Calculated properties

Crystal & Symmetry & Case & Functional & Coefficient of the T-linear term in the electronic heat capacity [mJ/(mol K²)] & measured \\
\hline
Hf$_{3}$TiN$_{4}$ & Cmmm, no. 65 & - & PBEsol+DMFT & 7.360 & - \\
CV$_{2}$ & P$\bar{3}$m1, no. 164 & - & PBEsol+DMFT & 3.120 & VC0.5 (alloy, orthorhombic, Pbcn): Sommerfeld coefficient 2.27 mJ/(mol K²) \\
Sc3Co2Zn & P4/mmm & - & PBEsol+DMFT & 13.548 & - \\
RuCo$_{3}$Ag & R3m, no. 160 & at 2 GPa & PBEsol+DMFT & 56.25 & - \\
CdCo$_{2}$AsP & I4mm, no. 107 & - & PBEsol+DMFT & 13.480 & - \\
V$_{2}$CAs$_{2}$ & R$\bar{3}$m, no. 166 & -0.75% biaxial strain in the (0001) plane & PBEsol+DMFT & 9.790 & - \\
1T-titanium diselenide (TiSe2) & - & at 0.5 GPa & PBEsol+DMFT & 1.746 & - \\
MoTa2W3 & Amm2 & - & PBEsol+DMFT & 6.276 & - \\
full-Heusler TiCo$_{2}$Si & - & - & PBEsol+DMFT & 21.788 & - \\
W$_{2}$VSe$_{4}$Te$_{2}$ & P3m1, no. 156 & -3% biaxial strain in the (0001) plane & PBEsol+DMFT & 40.824 & - \\
TiFeCoSi & F$\bar{4}$3m, no. 216 & -0.75% biaxial strain in the (001) plane & PBEsol+DMFT & 21.804 & - \\
FeTiAs & P$\bar{6}$2m, no. 189 & - & PBEsol+DMFT & 39.54 & - \\
Ti$_{2}$CSn & C2/m, no. 12 & - & PBEsol+DMFT & 6.264 & - \\
HfZrTiTe6 & P312 & - & PBEsol+DMFT & 7.983 & - \\
NbAgCu4 & F-43m & - & PBEsol+DMFT & 6.258 & - \\
Y$_{3}$RhZn$_{2}$ & P4/mmm, no. 123 & - & PBEsol+DMFT & 9.570 & - \\